Task: estimate the r²SCAN result for ScTi2Co2 [P4/mbm].
Answer: magnitude of the Ti quadrupole coupling constant 17.5 MHz, maximum titanium nuclear quadrupole resonance (NQR) frequency 3.60 MHz, principal component of the electric field gradient at the cobalt site 3.37 ×10²¹ V/m², cobalt electric field gradient (EFG) asymmetry parameter 0.28, magnitude of the Co quadrupole coupling constant 34.3 MHz and maximum cobalt nuclear quadrupole resonance (NQR) frequency 7.29 MHz

Task: estimate the HSE06+BSE result for Sr2SeI2 [P-3m1] (on the lattice of Sr2TeI2).
Answer: optical reflectivity at a wavelength of 589 nm 14.56 % and index of refraction at 589 nm 2.234

Task: estimate the r²SCAN result for EuMgPb [No. 62].
Answer: magnitude of the Mg quadrupole coupling constant 2.57 MHz, maximum magnesium nuclear quadrupole resonance (NQR) frequency 0.759 MHz, principal component of the electric field gradient at the lead site 20.9 ×10²¹ V/m² and lead electric field gradient (EFG) asymmetry parameter 0.34

Q: What does r²SCAN give for RbBa₂SbO₅ [No. 71]?
A: The E_above_hull is 0.0 meV atom⁻¹, the atomization energy per atom is 4.72 eV atom⁻¹, the density ρ is 5.82 g/cm3 and the formation energy per atom including spin-orbit coupling is -2.317 eV atom⁻¹.

Q: What does PET-OMAD-S (machine-learned potential) give for CuIn₂PSe₂ [No. 119] (remark: without LO-TO splitting)?
A: The highest Γ-point phonon frequency is 308 cm^-1.

Task: estimate the r2SCAN+U result for LaNpF₆ [No. 38].
Answer: E_above_hull 47 meV atom⁻¹ and density ρ 7.49 g/cm3

Q: What does r²SCAN give for a neutral vacancy on the O sublattice (V_O) (6-fold site) in Ba₆HfO₈ [No. 225] (30-atom cell)?
A: The mean radial shift ⟨Δr⟩ of the defect's first neighbours (negative if inward) is 0.060 Å and the greatest distance moved by any host atom is 0.076 Å.

Q: What does GGA-PBEsol give for Ba₂CoIn [No. 160]?
A: The softest optical mode frequency at q = 0 (negative if unstable) is 44.48 cm^-1.